Simulation summary

## a-(ZnO)0.758(Ga2O3)0.137(In2O3)0.106
r²SCAN results
remark: a learned potential made the glass
static dielectric constant: 12.282

## a-(TiO2)0.237(La2O3)0.031(TeO2)0.732
r²SCAN results
remark: a learned potential made the glass
static dielectric constant: 22.595

## a-(Ta2O5)0.786(BaO)0.214
r²SCAN results
remark: a learned potential made the glass
static dielectric constant: 17.236

## a-(SiO2)0.87(GeO2)0.13
r²SCAN results
remark: a learned potential made the glass
static dielectric constant: 4.115

## a-Ge21Te50Se29 (at.%)
r²SCAN results
remark: a learned potential made the glass
static dielectric constant: 21.5

## amorphous H50Si50 at 1.932 g/cm³
r²SCAN results
remark: a learned potential made the glass
static dielectric constant: 9.783

## a-Ge22Si27Te23Se28 (at.%)
r²SCAN results
remark: a learned potential made the glass
static dielectric constant: 12.2

## amorphous Sb27Si12Se61
r²SCAN results
remark: a learned potential made the glass
static dielectric constant: 17.485

## a-(TiO2)0.56(SiO2)0.21(ZrO2)0.17(GeO2)0.06
r²SCAN results
remark: a learned potential made the glass
static dielectric constant: 18.730

## a-Ge24As20Te56 (at.%)
r²SCAN results
remark: a learned potential made the glass
static dielectric constant: 20.409

## amorphous Si55Mg35Zr10 oxide
r²SCAN results
remark: a learned potential made the glass
static dielectric constant: 7.479

## a-(SnO2)0.523(Ga2O3)0.163(SiO2)0.233(HfO2)0.081
r²SCAN results
remark: a learned potential made the glass
static dielectric constant: 12.174

## a-(SiO2)0.883(P2O5)0.084(Al2O3)0.034
r²SCAN results
remark: a learned potential made the glass
static dielectric constant: 3.853

## amorphous Si95Sr5 oxide
r²SCAN results
remark: a learned potential made the glass
static dielectric constant: 4.305

## amorphous Ge18Se82
r²SCAN results
remark: a learned potential made the glass
static dielectric constant: 7.647

## a-Si0.69Ca0.26Y0.05O0.468N0.832
r²SCAN results
remark: a learned potential made the glass
static dielectric constant: 9.715

## a-(Al2O3)0.47(B2O3)0.31(Y2O3)0.22
r²SCAN results
remark: a learned potential made the glass
static dielectric constant: 9.104

## amorphous In77Ge15Al8 oxide
r²SCAN results
remark: a learned potential made the glass
static dielectric constant: 14.088

## amorphous Sb13As6Ge6Se75
r²SCAN results
remark: a learned potential made the glass
static dielectric constant: 12.937

## a-(Al2O3)0.626(SiO2)0.211(CaO)0.163
r²SCAN results
remark: a learned potential made the glass
static dielectric constant: 8.272

## amorphous Si53Al47 oxynitride with 42% N
r²SCAN results
remark: a learned potential made the glass
static dielectric constant: 7.655

## a-(Al2O3)0.439(SiO2)0.561
r²SCAN results
remark: a learned potential made the glass
static dielectric constant: 6.291

## a-(HfO2)0.765(Lu2O3)0.235
r²SCAN results
remark: a learned potential made the glass
static dielectric constant: 17.2

## a-(Al2O3)0.77(P2O5)0.23
r²SCAN results
remark: a learned potential made the glass
static dielectric constant: 6.863

## amorphous Ta64Mg36 oxide
r²SCAN results
remark: a learned potential made the glass
static dielectric constant: 16.096

## a-Si0.59Y0.3Al0.11O0.568N0.818
r²SCAN results
remark: a learned potential made the glass
static dielectric constant: 11.8

## a-(B2O3)0.342(CaO)0.658
r²SCAN results
remark: a learned potential made the glass
static dielectric constant: 9.237

## amorphous Si85Al15 oxynitride with 62% N
r²SCAN results
remark: a learned potential made the glass
static dielectric constant: 7.079

## a-Ge36Te27Se37 (at.%)
r²SCAN results
remark: a learned potential made the glass
static dielectric constant: 15.865

## a-Ge37As20Se19S24 (at.%)
r²SCAN results
remark: a learned potential made the glass
static dielectric constant: 13.6

## a-(MgO)0.5(SiO2)0.5
r²SCAN results
remark: a learned potential made the glass
static dielectric constant: 6.893

## a-(Al2O3)0.463(SiO2)0.374(K2O)0.163
r²SCAN results
remark: a learned potential made the glass
static dielectric constant: 6.677